r²SCAN predicts that a neutral vacant silicon site in CrB-type scandium monosilicide (Si-rich) has an energy of formation of 2.61 eV.
r²SCAN predicts that LaPdTl in P-62m has a plasma frequency of 3.24 eV, a r.m.s. Fermi speed of 3.62 ×10⁵ m/s, a ρ0λ product of 19.2 ×10⁻¹⁶ Ω m², a minimum plasma energy ħω_p of 2.81 eV, a max. plasma freq. of 3.96 eV and a ρ0λ along the best axis of 12.3 ×10⁻¹⁶ Ω m².
DSH gives CdPbF6 in R-3 a calculated Eg^dir of 5.743 eV.
r2SCAN+rVV10 gives Hf3CBi2 in Immm a N(EF) of 0.49 per eV per atom.
r2SCAN with HSE06 band edges gives zirconium on the bismuth site in Bi14O16(SeO4)5 in C2 (on the 4c site with fractional coordinates (0.03, 0.0, 0.32)) a (+1/−1) defect level above the top of the valence band of 2.05 eV and a (+1/−1) defect level below the bottom of the conduction band of 1.81 eV.
r2SCAN+rVV10 gives 1T-Sc2CCl2 a principal component of the electric field gradient at the chlorine site of 1.41 ×10²¹ V/m², a chlorine electric field gradient (EFG) asymmetry parameter of 0.00, a magnitude of the Cl quadrupole coupling constant of 2.78 MHz and a frequency of the uppermost Cl NQR line of 1.39 MHz.
r2SCAN+rVV10 gives Tl8SI3Cl3 in R-3m an energy above the convex hull of 75 meV/atom, an atomisation energy per atom of 2.80 eV per atom, a crystal density of 6.21 g cm⁻³ and a ΔHf (incl. SOC) of -0.706 eV per atom.
PET-OMAD-S (machine-learned potential) gives SrScP in P4/nmm a frequency of the lowest Γ-point optical mode (negative values denote imaginary frequencies) of 66.45 1/cm.